DFT results

r2SCAN run on rock-salt InN [Fm-3m] finished: unit cell volume (Z = 4) = 100.8 Å³, volume per atom = 12.60 Å³